* MgZn4SSe4 (R3m): vdW-DF2 cell volume V (hexagonal axes, 30 atoms) 756.9 Å³
* Nb4CN3 (P4/mmm): PBEsol cell volume V (8 atoms) 85.07 Å³, volume per atom 10.63 Å³
* Sr$_{5}$P$_{8}$ (C2/m): r2SCAN conventional cell volume 674.7 Å³, number of atoms in the cell 26
* Be$_{3}$In (P-6m2): PET-OMAD-S (machine-learned potential) cell volume (Z = 1) 52.54 Å³
* beta-digallium triselenide: r2SCAN+rVV10 unit cell volume (20 atoms) 492.4 Å³
* LaIrPd (Imma): r2SCAN volume of the conventional unit cell (12 atoms) 232.0 Å³
* Zn$_{3}$HgSTe$_{3}$ (Pmm2): PBEsol volume of the conventional unit cell 216.8 Å³, number of formula units Z 1, volume per atom 27.09 Å³
* CaSrSn$_{2}$O$_{6}$ (P4/mmm): r2SCAN unit-cell volume (10 atoms) 131.7 Å³
* ZrSnW2S6 (P63/m): r2SCAN unit cell volume (20 atoms) 424.0 Å³, volume per atom 21.20 Å³
* TiV$_{2}$CrC$_{4}$ (R3m): PET-OMat-S (machine-learned potential) unit cell volume (hexagonal axes, Z = 3) 219.2 Å³
* Nb$_{3}$W$_{2}$Mo$_{2}$ (R-3m): r2SCAN unit-cell volume (hexagonal axes) 347.6 Å³, number of formula units Z 3
* ZnBeSi$_{2}$N$_{4}$ (I-4): r2SCAN unit cell volume (Z = 2) 148.6 Å³
* MgAgCl$_{3}$ (P-31m): r2SCAN unit cell volume 231.8 Å³, number of atoms in the cell 10
* Li$_{3}$(TeO$_{3}$)(OH) (P-3m1): r2SCAN+rVV10 volume of the unit cell (18 atoms) 256.1 Å³, volume per atom 14.23 Å³
* Li4AuN (R-3m): r2SCAN+rVV10 unit cell volume (hexagonal axes) 234.2 Å³, number of atoms in the cell 18
* zinc-blende SnGe: GFN1-xTB (tight binding) conventional cell volume 226.3 Å³, number of formula units Z 4